DFT results

With DFT-r2SCAN, we obtain for Ni4CuSe8 (F-43m) a volume of the conventional unit cell of 996.3 Å³, a number of atoms in the cell of 52 and a volume per atom of 19.16 Å³.

Calculations on Cr2SrC2 (I4/mmm) with DFT-r2SCAN yield a conventional cell volume (10 atoms) of 145.2 Å³ and a volume per atom of 14.52 Å³.

Calculations on VZnAg2Te4 (I-4) with DFT-HSE06 yield a cell volume V (Z = 2) of 491.7 Å³.

Calculations on Li7NTe2 (Fd-3m) with DFT-HSE06 yield a unit cell volume of 1478 Å³, a number of atoms in the cell of 80 and a volume per atom of 18.47 Å³.

Calculations on Al2Y2Si2As (R-3m) with r²SCAN+rVV10 yield a unit cell volume (hexagonal axes) of 445.2 Å³, a number of formula units Z of 3 and a volume per atom of 21.20 Å³.

Calculations on Ag4NiCr (P6222) with DFT-PBE yield a volume of the conventional unit cell of 305.1 Å³ and a number of formula units Z of 3.

Calculations on In3Y9O2 (P-3m1) with MACE-MPA-0 (machine-learned potential) yield a unit cell volume of 344.2 Å³, a number of formula units Z of 1 and a volume per atom of 24.59 Å³.

Calculations on calcite-type ScBO3 with r²SCAN+rVV10 yield a cell volume (hexagonal axes, Z = 6) of 298.3 Å³.